{"compound": "rhombohedral F6PbRh", "space_group": "R-3", "method": "BEEF-vdW", "density of states within about 0.2 eV of the Fermi level [states/eV per atom]": 0.813, "spin polarisation near the Fermi level [%]": -85.52, "largest spin moment on one atom [μB]": 0.626}
{"compound": "tetragonal Al2TiV", "space_group": "I4/mmm", "method": "GGA-PBEsol", "density of states within about 0.2 eV of the Fermi level [states/eV per atom]": 0.698, "mean Fermi velocity [10⁵ m/s]": 3.399, "shear modulus (Hill average) [GPa]": 66.12, "Young's modulus (Hill average) [GPa]": 170.7, "elastic constant C11 [GPa]": 168.7, "elastic constant C12 [GPa]": 135.9}
{"compound": "Au2RuBr6", "space_group": "R-3", "system": "on the lattice of Ag2RuBr6", "method": "GGA-PBEsol", "density of states within about 0.2 eV of the Fermi level [states/eV per atom]": 1.124, "spin polarisation near the Fermi level [%]": -5.29, "largest spin moment on one atom [μB]": 0.313}
{"compound": "tetragonal Cr2Mo3", "space_group": "P4/mmm", "method": "DFT-LDA", "density of states within about 0.2 eV of the Fermi level [states/eV per atom]": 0.642}
{"compound": "NiAs-type NbS", "system": "+1.5% [1-100] uniaxial strain", "method": "WC", "density of states within about 0.2 eV of the Fermi level [states/eV per atom]": 0.667, "mean Fermi velocity [10⁵ m/s]": 5.139}
{"compound": "cubic Co2MnZn", "space_group": "Fm-3m", "method": "HSE", "density of states within about 0.2 eV of the Fermi level [states/eV per atom]": 0.318, "spin polarisation near the Fermi level [%]": -17.88, "largest spin moment on one atom [μB]": 3.973}
{"compound": "BaRhIrSn2", "space_group": "I-4m2", "system": "+1.2% biaxial strain in the (100) plane", "method": "SCAN", "density of states within about 0.2 eV of the Fermi level [states/eV per atom]": 0.348}
{"compound": "hexagonal AsC2SeTi4", "space_group": "P-6m2", "system": "in the Hf4C2AsSe lattice", "method": "GGA-PBEsol", "density of states within about 0.2 eV of the Fermi level [states/eV per atom]": 0.595}